First-principles data

ZrVAl₆ in P4/mmm was studied in PBEsol, where its volume of the unit cell equals 126.6 Å³ and its number of formula units Z equals 1. Within r2SCAN, NaAgF₆ in R-3 is found to have a volume of the unit cell (hexagonal axes) of 332.9 Å³, a number of formula units Z of 3 and a volume per atom of 13.87 Å³. Within PBE, AgCl in P6₃/mmc is found to have a volume of the unit cell of 107.0 Å³ and a number of atoms in the cell of 4. Within r2SCAN, Sc₂TaNbO₈ in Cm is found to have a volume of the unit cell of 304.3 Å³, a number of formula units Z of 2 and a volume per atom of 12.68 Å³. Within r2SCAN+D4, WSeS in R3m is found to have a volume of the unit cell (hexagonal axes, 9 atoms) of 174.8 Å³. Within r2SCANh, defect chalcopyrite ZnGa₂S₄ is found to have a volume of the unit cell of 292.9 Å³, a number of formula units Z of 2 and a volume per atom of 20.92 Å³. MnRu in Pm-3m was studied in r2SCAN, where its volume of the unit cell equals 27.06 Å³ and its number of formula units Z equals 1. Pd₅Zn in Cmmm was studied in MS-PBEl, where its volume of the unit cell (12 atoms) equals 173.6 Å³. Within HSE06, Rb₂AuCl in Cmcm is found to have a volume of the unit cell (Z = 4) of 608.2 Å³. Within r2SCAN+rVV10, SnCl2 in Pmn21 is found to have a volume of the unit cell of 171.2 Å³, a number of atoms in the cell of 6 and a volume per atom of 28.53 Å³. NaFeS₂ in R-3m was studied in r2SCAN+rVV10, where its volume of the unit cell (hexagonal axes, Z = 3) equals 216.7 Å³. Within r2SCAN+rVV10, La₄ZnSb₂ in I-42d is found to have a volume of the unit cell of 880.3 Å³, a number of atoms in the cell of 28 and a volume per atom of 31.44 Å³. Within EAM (force field), Cu6CoNi in P-6m2 is found to have a volume of the unit cell (8 atoms) of 94.10 Å³. Within PBEsol+D3(BJ), BaSeO₃ in P2₁/m is found to have a volume of the unit cell (10 atoms) of 164.3 Å³. Within r2SCAN, NaHgF₃ in P4₂/mmc is found to have a volume of the unit cell of 203.6 Å³ and a number of atoms in the cell of 10. Within PBE, LiNbO₃ in P4mm is found to have a volume of the unit cell (Z = 1) of 65.34 Å³ and a volume per atom of 13.07 Å³. Within r2SCAN, α-GaPO₄ in P3₁21 is found to have a volume of the unit cell of 230.8 Å³, a number of formula units Z of 3 and a volume per atom of 12.82 Å³. Ti2CdBr4 in C2/m was studied in r2SCAN, where its volume of the unit cell equals 407.8 Å³ and its number of formula units Z equals 2. ZrSiO₄ in F-43m was studied in RPBE, where its volume of the unit cell (24 atoms) equals 578.9 Å³. Within r2SCAN+U+rVV10, MnFeO(PO4) in C2/c is found to have a volume of the unit cell (Z = 4) of 363.8 Å³. ZnCdRh₄O₈ in F-43m was studied in MACE-MPA-0 (machine-learned potential), where its volume of the unit cell equals 678.4 Å³, its number of atoms in the cell equals 56 and its volume per atom equals 12.11 Å³. Within r2SCAN, Sn₅SbAs₆ in Cm is found to have a volume of the unit cell (Z = 2) of 626.4 Å³. TlGa₁₁As₁₂ in P3m1 was studied in r2SCAN, where its volume of the unit cell (Z = 1) equals 559.7 Å³. Within r2SCAN, RhPt3Cu in P21/m is found to have a volume of the unit cell (10 atoms) of 144.1 Å³. YSeCl in Pmmn was studied in r2SCAN+rVV10, where its volume of the unit cell (6 atoms) equals 171.2 Å³ and its volume per atom equals 28.53 Å³. HfTe₃ in P-1 was studied in r2SCAN+D3(BJ), where its volume of the unit cell equals 232.7 Å³ and its number of atoms in the cell equals 8. Within PBEsol, AgSbTe₂ in Amm2 is found to have a volume of the unit cell (8 atoms) of 212.7 Å³. AlWO₄ in C2/m was studied in r2SCAN, where its volume of the unit cell (Z = 4) equals 237.4 Å³ and its volume per atom equals 9.890 Å³. Within SevenNet-0 (machine-learned potential), Y₃Ag₂Al in P4/mmm is found to have a volume of the unit cell (6 atoms) of 145.3 Å³. FeCrO4 in Cmcm was studied in r2SCAN+U, where its volume of the unit cell equals 285.1 Å³ and its number of atoms in the cell equals 24. Within PBEsol, high-pressure rhombohedral KO₃Cl is found to have a volume of the unit cell (hexagonal axes, Z = 3) of 247.6 Å³. Within HSE06, BaSiSe3 in C2/m is found to have a volume of the unit cell of 586.9 Å³ and a number of formula units Z of 4.